| Crystal | Space group | Case | Theory | Formation energy [eV] |
|---|---|---|---|---|
| Cu9Zn2Ge | P4/mmm | neutral Ge-on-Cu antisite (site 3 of 4), 48-atom cell, from the pure elements | DFT-PBEsol | 0.29 |